First-principles data

Formula  Symmetry  Method  Result
SnCu₃Pd₆  P2₁/m, no. 11  r2SCAN  energy above hull 40 meV/atom; cohesive energy 4.19 eV/atom; states at Fermi level 0.34 per eV per atom; unenhanced Sommerfeld coefficient 7.9 mJ/(mol K²); density 10.9 g/cm³; formation energy with spin-orbit coupling -0.231 eV/atom
In₁₄Pt₁₁Ce₆  C2/m, no. 12  r2SCAN  energy above hull 40 meV/atom; cohesive energy 4.71 eV/atom; states at Fermi level 0.60 per eV per atom; unenhanced Sommerfeld coefficient 43.7 mJ/(mol K²); density 11.33 g/cm³; formation energy with spin-orbit coupling -0.823 eV/atom
CrB-type LaGa  Cmcm  r2SCAN  energy above hull 0.0 meV/atom; cohesive energy 4.08 eV/atom; states at Fermi level 0.65 per eV per atom; unenhanced Sommerfeld coefficient 3.06 mJ/(mol K²); density 6.18 g/cm³
Sn₄Fe₂Sc₃  C2/m, no. 12  r2SCAN  energy above hull 102 meV/atom; cohesive energy 4.19 eV/atom; states at Fermi level 0.45 per eV per atom; unenhanced Sommerfeld coefficient 9.45 mJ/(mol K²); density 6.27 g/cm³; formation energy with spin-orbit coupling -0.366 eV/atom
La2PdPt3Zn4  P-4m2  r2SCAN  energy above hull 26 meV/atom; cohesive energy 4.34 eV/atom; states at Fermi level 0.42 per eV per atom; unenhanced Sommerfeld coefficient 10.0 mJ/(mol K²); density 10.64 g/cm³; formation energy with spin-orbit coupling -0.829 eV/atom
SnInMg₃  P2₁/m, no. 11  r2SCAN  energy above hull 149 meV/atom; cohesive energy 2.22 eV/atom; states at Fermi level 0.37 per eV per atom; unenhanced Sommerfeld coefficient 4.40 mJ/(mol K²); density 4.35 g/cm³; formation energy with spin-orbit coupling -0.062 eV/atom
ScZr2Rh  Immm  r2SCAN  energy above hull 80 meV/atom; cohesive energy 5.67 eV/atom; states at Fermi level 0.80 per eV per atom; unenhanced Sommerfeld coefficient 7.56 mJ/(mol K²); density 6.74 g/cm³
Sr₅Si₇  P6̄2m, no. 189  r2SCAN  energy above hull 19 meV/atom; cohesive energy 3.94 eV/atom; states at Fermi level 0.23 per eV per atom; unenhanced Sommerfeld coefficient 6.4 mJ/(mol K²); density 3.45 g/cm³
NiZr₅  P4/mmm, no. 123  r2SCAN  energy above hull 61 meV/atom; cohesive energy 5.61 eV/atom; states at Fermi level 0.98 per eV per atom; unenhanced Sommerfeld coefficient 13.92 mJ/(mol K²); density 6.83 g/cm³
Rh₄Pt₃SrO₁₂  Im3̄, no. 204  r2SCAN  energy above hull 41 meV/atom; cohesive energy 4.77 eV/atom; states at Fermi level 0.27 per eV per atom; unenhanced Sommerfeld coefficient 12.8 mJ/(mol K²); density 9.66 g/cm³; formation energy with spin-orbit coupling -1.043 eV/atom
VBi₆O₁₂  R3̄, no. 148  r2SCAN  energy above hull 103 meV/atom; cohesive energy 4.19 eV/atom; states at Fermi level 0.43 per eV per atom; unenhanced Sommerfeld coefficient 19.4 mJ/(mol K²); density 8.90 g/cm³; formation energy with spin-orbit coupling -1.280 eV/atom
Ba₄As₂P  I4̄2d, no. 122  r2SCAN+rVV10  energy above hull 53 meV/atom; cohesive energy 3.94 eV/atom; states at Fermi level 1.06 per eV per atom; unenhanced Sommerfeld coefficient 17.57 mJ/(mol K²); density 5.08 g/cm³